First-principles data

At the WC level, cubic BiNaO6SrZr (F-43m) shows a unit cell volume (40 atoms) of 574.3 Å³ and a volume per atom of 14.36 Å³. At the PET-OMat-S+D3(BJ) (machine-learned potential) level, tetragonal O2PbSn (P4mm) shows a unit cell volume (4 atoms) of 73.77 Å³. At the GGA-PBE level, Lu3O3(BO3) (P63/m) shows a unit cell volume of 279.8 Å³ and a number of atoms in the cell of 20. According to GGA-PBE, monoclinic SSeTe2Zn4 (Pm) has a unit cell volume of 205.0 Å³, a number of formula units Z of 1 and a volume per atom of 25.62 Å³. According to GGA-PBE, rock-salt nickel monoxide (remark: not the ground state) has a unit cell volume (Z = 4) of 74.78 Å³. According to r2SCAN+rVV10, tetragonal AuLaS (P4/nmm) has a unit cell volume (Z = 2) of 140.8 Å³. According to GGA-PBEsol, rhombohedral CaSr (R-3m) has a unit cell volume (hexagonal axes) of 276.1 Å³ and a number of formula units Z of 3. At the GGA-PBEsol level, KCuAgBiCl6 (R3) shows a unit cell volume (hexagonal axes, Z = 3) of 866.1 Å³. According to PET-OMat-S (machine-learned potential), orthorhombic Al2MoRu3 (Cmmm) has a unit cell volume of 168.7 Å³ and a number of formula units Z of 2. At the r2SCAN+rVV10 level, hexagonal InPt2Sb (P-6m2) shows a unit cell volume (Z = 1) of 80.56 Å³ and a volume per atom of 20.14 Å³. According to r²SCAN, Mg2GeO4 (Fd-3m) has a unit cell volume (56 atoms) of 561.1 Å³ and a volume per atom of 10.02 Å³. At the r²SCAN level, trigonal cesium hexafluoroiridate(IV) (Cs2IrF6) (P-3m1) shows a unit cell volume (Z = 1) of 168.2 Å³ and a volume per atom of 18.69 Å³. According to r²SCAN, hexagonal sodium fluoborate (NaBF4) (P6222) has a unit cell volume (Z = 3) of 245.3 Å³. According to GGA-PBE, monoclinic AlGa2N4Y (Pm) has a unit cell volume (Z = 1) of 103.6 Å³ and a volume per atom of 12.95 Å³. According to SevenNet-l3i5 (machine-learned potential), Pb2CuO2F2 (Fmmm) has a unit cell volume of 435.4 Å³ and a number of atoms in the cell of 28. According to r2SCAN+rVV10, monoclinic Hg2PbSe4Tl2 (C2/m) has a unit cell volume of 516.2 Å³ and a number of formula units Z of 2. According to PET-MAD-S 1.6+D3(BJ) (machine-learned potential), monoclinic Ga3S2Se (C2/m) has a unit cell volume of 537.6 Å³, a number of atoms in the cell of 24 and a volume per atom of 22.40 Å³. According to Stillinger-Weber (force field), orthorhombic Cd4S4TeZn (Imm2) has a unit cell volume of 505.8 Å³, a number of formula units Z of 2 and a volume per atom of 25.29 Å³. According to GGA-PBE, cubic perovskite cesium strontium fluoride has a unit cell volume of 112.8 Å³, a number of formula units Z of 1 and a volume per atom of 22.55 Å³. At the r²SCAN level, tetragonal CoLaPdSb2 (P4/nmm) shows a unit cell volume (10 atoms) of 210.4 Å³. At the rev-vdW-DF2 level, Hf2NbTe6 (C2/m) shows a unit cell volume (18 atoms) of 531.1 Å³. According to r2SCAN+U+rVV10, Ba2TiOF6 (C2/m) has a unit cell volume of 582.8 Å³, a number of formula units Z of 4 and a volume per atom of 14.57 Å³. At the LDA level, RbKSn2O3 (R-3m) shows a unit cell volume (hexagonal axes, 21 atoms) of 439.4 Å³. At the LDA level, cubic BST50 (BaSrTi2O6) (Fm-3m) shows a unit cell volume (40 atoms) of 475.4 Å³. According to HSE, orthorhombic Br3CdIn (Pnma) has a unit cell volume of 645.0 Å³ and a number of formula units Z of 4. At the GGA-PBEsol level, InGaS2 (Pmn21) shows a unit cell volume of 168.9 Å³ and a number of atoms in the cell of 8. At the PET-OMat-S (machine-learned potential) level, orthorhombic MgS2Zn (Pnma) shows a unit cell volume of 328.4 Å³ and a number of atoms in the cell of 16. At the optPBE-vdW level, trigonal AsIn3PSb (P3m1) shows a unit cell volume of 187.0 Å³, a number of formula units Z of 1 and a volume per atom of 31.17 Å³. According to r2SCAN+rVV10, monoclinic C5H8CuO5 (P21/c) has a unit cell volume of 649.8 Å³ and a number of atoms in the cell of 76. According to HSE, monoclinic LaMnN3Si (Cm) has a unit cell volume (Z = 4) of 320.9 Å³. According to PBE+D3(BJ), hexagonal zinc(II) selenide (ZnSe) (P6422) has a unit cell volume (6 atoms) of 123.1 Å³. According to PET-OMat-S+D3(BJ) (machine-learned potential), monoclinic AsIn4PSb2 (Pm) has a unit cell volume (8 atoms) of 247.9 Å³ and a volume per atom of 30.99 Å³.